{"formula": "SnMnNa2Br6", "sg": "R3, rhombohedral", "case": "neutral Na(Sn) center, 40-atom cell, μ_i = μ_i(pure element)", "xc": "SevenNet-l3i5 (machine-learned potential)", "formation energy [eV]": -1.67}
{"formula": "C6H7Cl2N", "sg": "P-1, triclinic", "xc": "r2SCAN+rVV10", "calculated band gap [eV]": 2.85}
{"formula": "ordered Sc0.5Ga0.25Al0.25N", "sg": "P4/mmm, tetragonal", "case": "P = 5 GPa", "xc": "M08-HX", "calculated band gap [eV]": 4.75}
{"formula": "Ga3Co4Nb", "sg": "R-3m, rhombohedral", "xc": "r2SCAN", "interband ε2 (0.5 eV)": 43, "interband ε2 (0.75 eV)": 24, "interband ε2 (1 eV)": 18, "interband ε2 (1.25 eV)": 19, "interband ε2 (1.5 eV)": 22, "interband ε2 (2 eV)": 23}
{"formula": "PbCl2-type ThS2", "xc": "HSE06 with spin–orbit coupling", "undoped Seebeck coefficient (a, 900 K) [μV/K]": -228, "undoped Seebeck coefficient (c, 900 K) [μV/K]": -205}
{"formula": "Al3MoZr4", "sg": "P4/mmm, tetragonal", "xc": "r2SCAN", "mean Bader charge (Zr) [e]": 0.91, "mean Bader charge (Mo) [e]": -1.25, "mean Bader charge (Al) [e]": -0.80}
{"formula": "Li4HF3", "sg": "Pm-3m, cubic", "xc": "HSE06", "volume [Å³/atom]": 8.1}
{"formula": "CdNaFrSe2", "sg": "I-4m2, tetragonal", "xc": "r2SCAN+rVV10", "formation energy [eV/atom]": -1.14}
{"formula": "Al2AgZr", "sg": "P4/mmm, tetragonal", "xc": "LDA", "formation energy [eV/atom]": -0.43}
{"formula": "Tl2NpO2F4", "sg": "C2/m", "xc": "r2SCAN shifted to the HSE06 gap", "refractive index at long wavelengths": 1.81, "electronic permittivity": 3.27, "refractive index at 589 nm": 1.84, "birefringence at long wavelengths": 0.156, "birefringence at 589 nm": 0.158, "Abbe number": 42}
{"formula": "C10H12Br4N2Pb", "sg": "C2/m, monoclinic", "case": "(010) face, outermost layer 2 H, subsurface 2 C, C2H2, 2 C and N2H2Br2", "xc": "r2SCAN+rVV10", "surface energy [J/m2]": 0.23}
{"formula": "CaRuCuSi2", "sg": "I-4m2", "case": "(100) surface, 9.9 Å film", "xc": "r2SCAN", "mean distance to the nearest neighbour [Å]": 2.474, "distance between the film's outermost nuclei [Å]": 8.386, "shortest distance between two atoms [Å]": 2.297}
{"formula": "ZrV2O5", "sg": "Cmcm", "xc": "r2SCAN", "density [g/cm³]": 4.61, "energy above competing phases [meV/atom]": 66, "cohesive energy [eV/atom]": 6.65}
{"formula": "La2Ni3Ge", "sg": "P-6m2", "xc": "r2SCAN", "volume [Å³/atom]": 20.1}
{"formula": "AlPdLaSi2", "sg": "I-4m2, tetragonal", "xc": "r2SCAN", "unscreened plasma energy of free electrons [eV]": 2.69, "least unscreened plasma energy over polarisations [eV]": 2.57, "lowest plasmon [eV]": 15.30, "sunlight absorbed by an opaque piece [%]": 46, "daylight through a 10 nm film [%]": 25, "width of hyperbolic range [eV]": 0.00}
{"formula": "Pb2MnO4", "sg": "P42/mbc", "case": "compare: mixture", "xc": "PBEsol against the same mixture relaxed again", "energy in PBEsol above the mixture of its competing phases [meV per atom]": 35}
{"formula": "Ba2MgAu3", "sg": "Fmmm", "xc": "r2SCAN", "width of hyperbolic range [eV]": 0.00, "mean interband ε2 from 800 to 2500 nm": 19}
{"formula": "SiSSe", "sg": "P21/c, monoclinic", "xc": "HSE06+D3", "calculated smallest direct gap [eV]": 3.939}
{"formula": "IrRhTi2As2", "sg": "Pm, monoclinic", "case": "C(As) center, site 1b, x/a = 0.12, y/b = 0.5, z/c = 0.88", "xc": "HSE06", "remark": "further charges may be stable", "transition level above valence band (+1/-1) [eV]": 0.34, "transition level below conduction band (+1/-1) [eV]": 1.38}
{"formula": "CaHgTi2O6", "sg": "Ama2", "xc": "r2SCANh", "magnetic moment [μB/atom]": 0.00}
{"formula": "ordered InTe0.25Se0.5S0.25", "sg": "Cm, monoclinic", "case": "-4.5% equibiaxial strain in (100), other strain components zero", "xc": "r2SCAN+D3(BJ)", "lowest optical phonon at the zone centre (negative if imaginary) [cm⁻¹]": 40.18}
{"formula": "UCdRb2Te4", "sg": "P2/m, monoclinic", "xc": "r2SCAN+rVV10", "spin polarisation of current [%]": 100}
{"formula": "AlCuIrMg3Y3", "sg": "P-6, hexagonal", "xc": "r2SCAN", "mean Bader charge (Y) [e]": 1.51, "mean Bader charge (Mg) [e]": 1.31, "mean Bader charge (Ir) [e]": -3.28, "mean Bader charge (Cu) [e]": -2.90, "mean Bader charge (Al) [e]": -2.31}
{"formula": "Ta3Sc2MgN6", "sg": "C2/m, monoclinic", "xc": "r2SCAN", "states at Fermi level with spin-orbit coupling [per eV per atom]": 0.26, "cohesive energy with spin-orbit coupling [eV/atom]": 6.67}
{"formula": "Ba4CaSe5", "sg": "R-3m", "xc": "r2SCAN+rVV10", "rms displacement at 298 K (Ba, c) [Å]": 0.101, "rms displacement at 298 K (Ba, perpendicular to c) [Å]": 0.098, "rms displacement at 298 K (Ca, c) [Å]": 0.102, "rms displacement at 298 K (Ca, perpendicular to c) [Å]": 0.111, "rms displacement at 298 K (Se, c) [Å]": 0.103, "rms displacement at 298 K (Se, perpendicular to c) [Å]": 0.102}
{"formula": "CaThP2O8", "sg": "P-1, triclinic", "xc": "r2SCAN shifted to the HSE06 gap", "refractive index at long wavelengths": 1.76, "electronic permittivity": 3.08, "refractive index at 589 nm": 1.77, "birefringence at long wavelengths": 0.038, "birefringence at 589 nm": 0.040, "Abbe number": 70, "experiment": "CaThP2O8 (brabantite, P21): size of the birefringence 0.05 (at 589 nm, natural mineral); CaThP2O8 (brabantite, P21/c): refractive index 1.78 (single crystal, at 589 nm)"}
{"formula": "GaIrMg", "sg": "I4mm, tetragonal", "case": "biaxially strained by +1% in the (001) plane", "xc": "HSE06", "remark": "without LO-TO splitting", "highest zone-center phonon [cm-1]": 329}
{"formula": "Al2RuZr", "sg": "P4/mmm, tetragonal", "xc": "r2SCAN", "resistivity times mean free path along worst axis [×10⁻¹⁶ Ω m²]": 11.7}
{"formula": "NbSeO5", "sg": "P1, triclinic", "xc": "r2SCAN+rVV10", "remark": "without LO-TO splitting", "highest zone-center phonon [cm-1]": 985}
{"formula": "V2Rh", "sg": "C2/m", "xc": "r2SCAN+SOC", "remark": "doubtful: it includes the strain energy of another functional's geometry", "formation energy [eV/atom]": -0.30}
{"formula": "Cs3Sc2As3", "sg": "P21/m", "xc": "HSE06", "calculated band gap [eV]": 1.13}
{"formula": "C6H5N3", "sg": "P21/m, monoclinic", "xc": "r2SCAN+rVV10", "electron effective mass [m_e]": 6.80}